[HSE] a-Ga40O60 (at.%), point defect Ag_{i}, site-averaged (remark: this method missed its lab check; a learned potential made the glass; only 1 of 6 sites gave a value): vertical trap level above the valence band edge for q = 0 → +1 = 1.89 eV, E_C − E_t, vertical transition 0 → +1 = 1.90 eV, vertical trap level above the valence band edge for q = 0 → -1 = 4.02 eV, E_C − E_t, vertical transition 0 → -1 = -0.23 eV